DFT results

At the PBE+D3 level, As4In5Sb (space group Cm) shows a cell volume of 612.2 Å³, a number of atoms in the cell of 20 and a volume per atom of 30.61 Å³.
According to LDA, natalyite (NaO6Si2V) has a unit cell volume of 410.4 Å³ and a number of formula units Z of 4.
According to r2SCAN, Nb2PdSc (space group P4/mmm) has a cell volume V (Z = 2) of 144.7 Å³ and a volume per atom of 18.09 Å³.
According to r2SCAN, GaSc (space group P4/mmm) has a cell volume of 37.18 Å³ and a number of formula units Z of 1.
According to LDA, CdPb3Te4 (space group C2/m) has a cell volume V of 490.8 Å³ and a number of atoms in the cell of 16.
According to PBEsol, PtSn3S6Se2 (space group C2) has a volume of the conventional unit cell (24 atoms) of 557.7 Å³.
According to r2SCAN+rVV10, K3InBr4 (space group I4/mmm) has a unit cell volume (Z = 2) of 560.2 Å³ and a volume per atom of 35.01 Å³.
At the SevenNet-0 (machine-learned potential) level, Al3B5C (space group Amm2) shows a unit cell volume of 164.5 Å³ and a number of atoms in the cell of 18.
At the PBEsol level, S3SrY2 (space group Immm) shows a unit cell volume (Z = 2) of 263.6 Å³.
According to HSE06, InMgRu (space group Pmmm) has a conventional cell volume of 60.42 Å³ and a number of atoms in the cell of 3.
At the r2SCAN+U level, brownmillerite-type AlMnO5Sr2 shows a unit cell volume of 471.2 Å³, a number of formula units Z of 4 and a volume per atom of 13.09 Å³.
At the PBEsol level, TaAlSi (space group P3212) shows a volume of the conventional unit cell of 137.6 Å³ and a number of formula units Z of 3.
According to r2SCANh, Ca5MnO6 (space group C2/m) has a unit cell volume of 316.8 Å³, a number of formula units Z of 2 and a volume per atom of 13.20 Å³.
According to r2SCAN, Ba4Zn2BiSb3 (space group Cm) has a unit cell volume (Z = 2) of 743.6 Å³.
According to LDA, GaIn2LuO6 (space group R3) has a unit cell volume (hexagonal axes, Z = 3) of 351.3 Å³.
At the r2SCAN level, PdRh2Ru (space group R-3m) shows a volume of the unit cell (hexagonal axes) of 167.4 Å³ and a number of atoms in the cell of 12.
According to B3LYP, indium orthophosphate (InPO4) (space group F-43m) has a volume of the conventional unit cell of 541.0 Å³, a number of atoms in the cell of 24 and a volume per atom of 22.54 Å³.
At the PET-OMAD-S (machine-learned potential) level, Nb3Mo2Ru (space group P4/mmm) shows a unit-cell volume of 96.13 Å³, a number of atoms in the cell of 6 and a volume per atom of 16.02 Å³.
At the r2SCAN level, Co5MnPd2 (space group I4/mmm) shows a unit-cell volume (Z = 2) of 199.4 Å³ and a volume per atom of 12.46 Å³.
According to WC, Au2Si2Y (space group I4/mmm) has a conventional cell volume of 182.0 Å³, a number of formula units Z of 2 and a volume per atom of 18.20 Å³.
According to GFN1-xTB (tight binding), C5Ge2Si3 (space group R3m) (remark: doubtful: it relaxed to a cell whose proportions differ from the given one's by over 8%) has a unit cell volume (hexagonal axes) of 362.1 Å³ and a number of formula units Z of 3.
According to r2SCAN+U, Fe4O9PbTe (space group Pmc21) has a volume of the conventional unit cell (Z = 2) of 409.2 Å³.
According to HSE06+D3(BJ), SSeTa (space group Cm) has a volume of the unit cell of 465.4 Å³, a number of atoms in the cell of 24 and a volume per atom of 19.39 Å³.
According to PBEsol, NbO4Ti (space group I-4m2) has a conventional cell volume (12 atoms) of 145.3 Å³ and a volume per atom of 12.11 Å³.